Simulation summary

a-(HfO₂)₀.₆₇₅(Nb₂O₅)₀.₂₀₅(Y₂O₃)₀.₁₁₉
functional: r2SCAN+rVV10
remark: a learned potential made the glass
density: 7.141 g/cm³
Young's modulus: 125.452 GPa
mean coordination of the cations: 6.372
mean bond length: 2.118 Å
formation energy: -3.469 eV/atom

hcp Cd
functional: r2SCAN
field gradient Vzz (Cd): 11.5 ×10²¹ V/m²
field gradient's asymmetry (Cd): 0.00

Co₆Ni₂PtTi₃ (space group No. 12)
functional: r2SCAN
remark: doubtful
density: 9.298 g/cm³
mean distance to the nearest neighbour: 2.503 Å
lattice constant a: 9.037 Å
lattice constant b: 5.091 Å
lattice constant c: 6.289 Å
β of the conventional cell: 92.11 °

Mg4GaSn3 (space group Pmm2)
functional: r2SCAN
remark: elastically unstable
density: 4.56 g/cm³

CuLa₂P₄Pt₃ (space group No. 115)
functional: r2SCAN
nearest neighbours (Pt–P): 2.41 Å
nearest neighbours (Cu–P): 2.49 Å
nearest neighbours (La–P): 3.21 Å

chalcopyrite As₂CdSn, electron carriers
functional: HSE06 + SOC
Seebeck coefficient at 300 K (doping 1e+18 per cm³): -90 μV/K
Seebeck coefficient at 300 K (doping 1e+19 per cm³): -33 μV/K

S₆Se₂Sn₃Zr (space group No. 166)
functional: r2SCAN
density: 4.462 g/cm³
mean distance to the nearest neighbour: 2.609 Å
lattice constant a: 7.537 Å
lattice constant c: 18.10 Å
mean distance from the Zr site to its 6 nearest neighbours: 2.596 Å

Ca₂F₈HgNa (space group No. 47)
functional: r2SCAN shifted to the HSE06 gap
refractive index at 589 nm (along a): 1.48
refractive index at 589 nm (along b): 2.50
refractive index at 589 nm (along c): 0.96

LiMoO₄Pa (space group No. 12)
functional: r2SCAN+U
energy above hull: 236 meV/atom
density: 7.37 g/cm³
formation energy with spin-orbit coupling: -2.734 eV/atom

antifluorite Na₂Te(110) on cubic BaSnO₃(110)
functional: r2SCAN+rVV10 with HSE06 band edges
valence offset (film less substrate): 2.03 eV
conduction offset (film less substrate): 2.17 eV

AgAuNi₂Sb₄ (space group No. 10)
functional: PBEsol
bulk modulus: 103 GPa

CeThSn6 (space group P4/mmm)
functional: r2SCAN
calculated band gap with spin-orbit coupling: 0.00 eV